Computed values

Within r2SCAN meta-GGA, MgSc4B4N3 (space group #164) is found to have a cell volume (12 atoms) of 127.3 Å³.